{"formula": "Bi4O11Ta2", "sg": "P-1, No. 2", "case": "vacant tantalum site (Va_Ta), Wyckoff position 2i (0.41, 0.2, 0.69), at the chemical potential limit that most favours the defect", "xc": "r2SCAN with HSE06 band edges", "E_form at the VBM (q = -4) [eV]": 11.42, "E_form at the VBM (q = -5) [eV]": 12.36}
{"formula": "Cs2RbInP2", "sg": "Ibam", "case": "Ba on Cs's site, in the growth that favours it most", "xc": "r2SCAN+rVV10 with HSE06 band edges", "E_form at the VBM (q = +1) [eV]": -0.20, "E_form at the VBM (q = 0) [eV]": 1.33}
{"formula": "Ba2B4Se13", "sg": "P21/c", "case": "Br on Se's site, site 4e at 0.46 0.23 0.94, in the growth that favours it most", "xc": "r2SCAN with HSE06 band edges", "E_form at the VBM (q = +1) [eV]": 0.56, "E_form at the VBM (q = 0) [eV]": 1.34, "E_form at the VBM (q = -1) [eV]": 2.25}
{"formula": "CoH6KSr", "sg": "F-43m, No. 216", "case": "yttrium substitutional on strontium (Y_Sr), μi fixed by the host's decomposition phases", "xc": "r2SCAN with HSE06 band edges", "remark": "further charges may be stable", "E_form at the VBM (q = +1) [eV]": -2.45}
{"formula": "RbYS2", "sg": "R-3m", "case": "N on S's site, in the growth that favours it most", "xc": "r2SCAN+rVV10 with HSE06 band edges", "E_form at the VBM (q = +3) [eV]": 1.34, "E_form at the VBM (q = +2) [eV]": 0.77, "E_form at the VBM (q = 0) [eV]": 2.33, "E_form at the VBM (q = -1) [eV]": 3.26}
{"formula": "ordered ZnSe0.25S0.75", "sg": "P-43m, No. 215", "case": "nitrogen substitutional on selenium (N_Se), defect formation energy minimized over growth conditions", "xc": "r2SCAN with HSE06 band edges", "remark": "further charges may be stable", "E_form at the VBM (q = +2) [eV]": 3.06, "E_form at the VBM (q = +1) [eV]": 2.96, "E_form at the VBM (q = -1) [eV]": 3.01}
{"formula": "Al2InSb3", "sg": "Cc, No. 9", "case": "aluminum interstitial (Al_i), defect formation energy minimized over growth conditions", "xc": "r2SCAN+rVV10 with HSE06 band edges", "remark": "further charges may be stable", "E_form at the VBM (q = +2) [eV]": 1.54, "E_form at the VBM (q = +1) [eV]": 1.97, "E_form at the VBM (q = 0) [eV]": 3.58}
{"formula": "Al2CaF2O8Sr5", "sg": "Fmm2, No. 42", "case": "vacant oxygen site (Va_O), 8c site (0, 0.15, 0.48), most favorable growth conditions for this defect", "xc": "r2SCAN with HSE06 band edges", "remark": "further charges may be stable", "E_form at the VBM (q = +2) [eV]": -5.52, "E_form at the VBM (q = +1) [eV]": -2.21, "E_form at the VBM (q = 0) [eV]": 1.20}
{"formula": "rutile O2Ti", "case": "vanadium substitutional on titanium, defect formation energy minimized over growth conditions", "xc": "r2SCAN with HSE06 band edges", "E_form at the VBM (q = -1) [eV]": 2.49, "E_form at the VBM (q = -2) [eV]": 5.35}
{"formula": "scheelite O4ScV", "case": "vanadium interstitial, defect formation energy minimized over growth conditions", "xc": "r2SCAN with HSE06 band edges", "remark": "further charges may be stable", "E_form at the VBM (q = +4) [eV]": -7.04, "E_form at the VBM (q = +3) [eV]": -5.37, "E_form at the VBM (q = +2) [eV]": -3.13, "E_form at the VBM (q = +1) [eV]": -0.50}
{"formula": "In5RbS8", "sg": "C2/m, No. 12", "case": "manganese substitutional on indium (Mn_In), Wyckoff position 4i (0.15, 0, 0.42), at the chemical potential limit that most favours the defect", "xc": "r2SCAN with HSE06 band edges", "E_form at the VBM (q = +4) [eV]": -1.63, "E_form at the VBM (q = +3) [eV]": -1.70, "E_form at the VBM (q = -1) [eV]": 1.73}
{"formula": "Al3As2CuSe2", "sg": "P-4m2, No. 115", "case": "selenium on the arsenic site (Se_As), defect formation energy minimized over growth conditions", "xc": "r2SCAN with HSE06 band edges", "remark": "further charges may be stable", "E_form at the VBM (q = +1) [eV]": -0.26, "E_form at the VBM (q = -1) [eV]": 3.63}
{"formula": "2H-MoS2", "case": "beryllium substitutional on molybdenum (Be_Mo), defect formation energy minimized over growth conditions", "xc": "r2SCAN+rVV10 with HSE06 band edges", "remark": "further charges may be stable", "E_form at the VBM (q = +2) [eV]": 4.88, "E_form at the VBM (q = +1) [eV]": 4.62, "E_form at the VBM (q = 0) [eV]": 4.27, "E_form at the VBM (q = -1) [eV]": 4.70, "E_form at the VBM (q = -2) [eV]": 5.84}
{"formula": "high-pressure clinoenstatite (MgO3Si)", "sg": "C2/c, No. 15", "case": "nitrogen substitutional on oxygen (N_O), Wyckoff site 8f, x = 0.15, y = 0.44, z = 0.58, optimal growth conditions for forming this defect", "xc": "r2SCAN with HSE06 band edges", "remark": "further charges may be stable", "E_form at the VBM (q = 0) [eV]": 2.06, "E_form at the VBM (q = -1) [eV]": 4.63}
{"formula": "Al10B12Ba8O41", "sg": "P-1, No. 2", "case": "magnesium substitutional on aluminum (Mg_Al), Wyckoff position 2i (0.4, 0.37, 0.19), at the chemical potential limit that most favours the defect", "xc": "r2SCAN with HSE06 band edges", "remark": "further charges may be stable", "E_form at the VBM (q = 0) [eV]": 1.28, "E_form at the VBM (q = -1) [eV]": 3.08}
{"formula": "CdZnSe2", "sg": "I-42d", "case": "F on Se's site, in the growth that favours it most", "xc": "r2SCAN+rVV10 with HSE06 band edges", "E_form at the VBM (q = +1) [eV]": -0.07, "E_form at the VBM (q = 0) [eV]": 1.74, "E_form at the VBM (q = -1) [eV]": 3.10}
{"formula": "GaPt2SbZr2", "sg": "I-42d, No. 122", "case": "nitrogen substitutional on antimony (N_Sb), defect formation energy minimized over growth conditions", "xc": "r2SCAN with HSE06 band edges", "E_form at the VBM (q = 0) [eV]": 5.34, "E_form at the VBM (q = -1) [eV]": 6.11, "E_form at the VBM (q = -2) [eV]": 7.20, "E_form at the VBM (q = -3) [eV]": 8.37, "E_form at the VBM (q = -4) [eV]": 9.72}
{"formula": "α-AgSbS2", "sg": "C2/c", "case": "interstitial S, in the growth that favours it most", "xc": "r2SCAN with HSE06 band edges", "E_form at the VBM (q = +2) [eV]": 0.05, "E_form at the VBM (q = 0) [eV]": 0.90, "E_form at the VBM (q = -1) [eV]": 2.68, "E_form at the VBM (q = -2) [eV]": 3.97}
{"formula": "AsGaSZn", "sg": "R3m, No. 160", "case": "interstitial hydrogen (H_i), defect formation energy minimized over growth conditions", "xc": "r2SCAN with HSE06 band edges", "E_form at the VBM (q = +1) [eV]": 1.08, "E_form at the VBM (q = -1) [eV]": 3.31}
{"formula": "Ca2(C2O4)Cl2·2H2O", "sg": "C2/m", "case": "C vacancy, in equilibrium with the phases into which the crystal would decompose", "xc": "r2SCAN with HSE06 band edges", "remark": "further charges may be stable", "E_form at the VBM (q = +1) [eV]": 1.99, "E_form at the VBM (q = 0) [eV]": 3.42}
{"formula": "chalcopyrite AgInS2", "case": "fluorine substitutional on sulfur (F_S), defect formation energy minimized over growth conditions", "xc": "r2SCAN with HSE06 band edges", "E_form at the VBM (q = +1) [eV]": 0.04, "E_form at the VBM (q = 0) [eV]": 1.49, "E_form at the VBM (q = -1) [eV]": 3.05}
{"formula": "Ba2Mg3F10", "sg": "C2/m", "case": "Al on Mg's site, site 4i at 0.32 0 0.98, in the growth that favours it most", "xc": "r2SCAN with HSE06 band edges", "E_form at the VBM (q = +1) [eV]": -6.25, "E_form at the VBM (q = -1) [eV]": 10.68}
{"formula": "F8Sc2Sr", "sg": "C2/m, No. 12", "case": "scandium interstitial (Sc_i), defect formation energy minimized over growth conditions", "xc": "r2SCAN with HSE06 band edges", "E_form at the VBM (q = +3) [eV]": -15.80, "E_form at the VBM (q = +2) [eV]": -9.81, "E_form at the VBM (q = +1) [eV]": -2.88, "E_form at the VBM (q = 0) [eV]": 4.25}
{"formula": "AgInMg2S4", "sg": "I-42m, No. 121", "case": "magnesium on the indium site (Mg_In), defect formation energy minimized over growth conditions", "xc": "r2SCAN with HSE06 band edges", "E_form at the VBM (q = +1) [eV]": 0.92, "E_form at the VBM (q = 0) [eV]": 1.24, "E_form at the VBM (q = -1) [eV]": 1.91}